Calculated properties

La2Sn5 in Cmmm; r2SCAN; average Bader volume of La: 23.6 Å^3; average Bader volume of Sn: 30.5 Å^3
Cs2NaNiBr6 in P-3m1; HSE06; calculated band gap: 0.00 eV
Cr-Pd-Bi compound Cr2Pd9Bi in P4/mmm; r2SCAN; DOS at the Fermi level: 0.99 per eV per atom
Hf-Zr-Cu compound HfZrCu6 in Pmm2; r2SCAN; Hf-5d N(EF) per eV per Hf atom: 1.17; Zr-4d N(EF) per eV per Zr atom: 1.28; Cu-3d N(EF) per eV per Cu atom: 0.12
CdP4 (cadmium tetraphosphide) in P2_1/c, n-type conduction; HSE06+SOC; S (600 K, doping 1e+18 cm⁻³): -582 uV/K; S (600 K, doping 1e+19 cm⁻³): -386 uV/K; S (600 K, doping 1e+20 cm⁻³): -201 uV/K; S (600 K, doping 1e+21 cm⁻³): -67 uV/K
YCu3O2(SeO3)2Cl in Pmmn; r²SCAN+U; energy above the hull (EAH): 0.0 meV per atom; ρ: 4.78 g/cm³
BaRh2Ge4S6 in Pbca, at 600 K; r2SCAN; single-grain lattice thermal conductivity κl (a axis, 100 nm grain): 1.7 W/m·K; b-axis κph within one 100 nm crystallite: 0.96 W/m·K; c-axis lattice thermal conductivity of a single 100 nm grain: 1.4 W/m·K
cadmium aluminum oxide (CdAl4O7) in C2/c, (111) slab, top layer Cd, then Al, from the bulk band edges; r2SCAN; surface EA: 4.07 eV
yttrium hafnium oxide (Y2HfO5) in Cmcm; r2SCAN; calculated minimum direct energy gap: 4.89 eV; calculated band-gap energy (incl. SOC): 4.75 eV
amorphous Ni70B30; r2SCAN (remark: a learned potential made the glass); Kubo-Greenwood resistivity at room temperature: 111 μΩ cm
thallium indium disulfide-III; r2SCAN; energy above the hull (EAH): 0.0 meV per atom; cohesive energy: 3.30 eV per atom; ρ: 6.59 g/cm³; formation energy E_f calculated with spin–orbit coupling (SOC): -0.665 eV per atom
Ag2TiTe3O12 in C2/m; r2SCAN; second-order elastic constant C46: 17.0 GPa